First-principles data

RhSmGe (Pnma)
functional: r2SCAN
plasma frequency: 2.99 eV
square root of the mean-square Fermi velocity: 3.68 ×10⁵ m/s
ρλ: 21.1 ×10⁻¹⁶ Ω m²
smallest principal plasma frequency: 2.70 eV
maximum plasma frequency: 3.38 eV
ρ0λ along the best axis: 15.9 ×10⁻¹⁶ Ω m²

BiMg14Ca (Amm2)
functional: r2SCAN
plasma frequency: 4.24 eV
square root of the mean-square Fermi velocity: 6.44 ×10⁵ m/s
ρλ: 19.0 ×10⁻¹⁶ Ω m²
smallest principal plasma frequency: 3.78 eV
maximum plasma frequency: 4.48 eV
ρ0λ along the best axis: 17.2 ×10⁻¹⁶ Ω m²

FeBaC (P4/nmm)
functional: r2SCAN+rVV10
plasma frequency: 2.13 eV
square root of the mean-square Fermi velocity: 2.44 ×10⁵ m/s
smallest principal plasma frequency: 1.46 eV
maximum plasma frequency: 2.40 eV

In12Mg17 (I-43m)
functional: r2SCAN
plasma frequency: 4.00 eV
square root of the mean-square Fermi velocity: 6.42 ×10⁵ m/s
ρλ: 21.8 ×10⁻¹⁶ Ω m²

Eu3Mn2CmO8 (Amm2)
functional: r2SCAN+U
plasma frequency: 1.72 eV
square root of the mean-square Fermi velocity: 1.21 ×10⁵ m/s
smallest principal plasma frequency: 0.16 eV
maximum plasma frequency: 2.10 eV

Pd2MgBa (Pmmn)
functional: r2SCAN
plasma frequency: 3.68 eV
square root of the mean-square Fermi velocity: 5.98 ×10⁵ m/s
ρλ: 23.1 ×10⁻¹⁶ Ω m²
smallest principal plasma frequency: 2.12 eV
maximum plasma frequency: 4.53 eV
ρ0λ along the best axis: 16.6 ×10⁻¹⁶ Ω m²

Pd3Se2 (R32)
functional: r2SCAN
plasma frequency: 3.42 eV
square root of the mean-square Fermi velocity: 4.77 ×10⁵ m/s
ρλ: 21.4 ×10⁻¹⁶ Ω m²
smallest principal plasma frequency: 3.39 eV
maximum plasma frequency: 3.49 eV
ρ0λ along the best axis: 21.2 ×10⁻¹⁶ Ω m²

SnRhCa (P-62m)
functional: r2SCAN
plasma frequency: 3.37 eV
square root of the mean-square Fermi velocity: 4.42 ×10⁵ m/s
ρλ: 22.0 ×10⁻¹⁶ Ω m²
smallest principal plasma frequency: 2.43 eV
maximum plasma frequency: 3.75 eV
ρ0λ along the best axis: 19.5 ×10⁻¹⁶ Ω m²

C15 Laves phase Mg2Ce
functional: r2SCAN
plasma frequency: 2.73 eV
square root of the mean-square Fermi velocity: 2.88 ×10⁵ m/s
ρλ: 21.0 ×10⁻¹⁶ Ω m²

MgTiRhZn (F-43m)
functional: r2SCAN
plasma frequency: 4.17 eV
square root of the mean-square Fermi velocity: 3.78 ×10⁵ m/s
ρλ: 10.8 ×10⁻¹⁶ Ω m²

CrPt5Sb (P4/mmm)
functional: r2SCAN
plasma frequency: 4.41 eV
square root of the mean-square Fermi velocity: 3.76 ×10⁵ m/s
ρλ: 12.8 ×10⁻¹⁶ Ω m²
smallest principal plasma frequency: 3.94 eV
maximum plasma frequency: 4.62 eV
ρ0λ along the best axis: 11.5 ×10⁻¹⁶ Ω m²

Zn2Ba3Sb2As2 (C2/m)
functional: r2SCAN+rVV10
plasma frequency: 1.11 eV
square root of the mean-square Fermi velocity: 4.29 ×10⁵ m/s
ρλ: 179 ×10⁻¹⁶ Ω m²
smallest principal plasma frequency: 0.22 eV
maximum plasma frequency: 1.44 eV
ρ0λ along the best axis: 113 ×10⁻¹⁶ Ω m²